Computed values

With rVV10, we obtain for Ir2CuAl6 [P-3m1] a volume of the unit cell (Z = 1) of 154.5 Å³.
With MS0, we obtain for Cr3Co [Pm-3n] a volume of the unit cell (8 atoms) of 87.77 Å³.
With DFT (r2SCAN), we obtain for V2Cr3Fe [R-3m] a volume of the unit cell (hexagonal axes) of 215.2 Å³ and a number of atoms in the cell of 18.
With PBE0, we obtain for cubic KAsF6 [F-43m, #216] a volume of the unit cell of 593.6 Å³, a number of formula units Z of 4 and a volume per atom of 18.55 Å³.
Calculations on cubic Sr2TiSnO6 [Fm-3m, #225] with mBEEF yield a volume of the unit cell (40 atoms) of 511.1 Å³.
With r2SCAN+rVV10, we obtain for rhombohedral SnSb2Te4 [R-3m, #166] a volume of the unit cell (hexagonal axes, Z = 3) of 686.3 Å³ and a volume per atom of 32.68 Å³.
Calculations on Nb2TaGeO8 [Pmm2] with DFT (PBEsol) yield a volume of the unit cell (12 atoms) of 126.0 Å³.
Calculations on orthorhombic VWIrAu [Pmmm, #47] with vdW-DF-cx yield a volume of the unit cell (Z = 1) of 59.24 Å³ and a volume per atom of 14.81 Å³.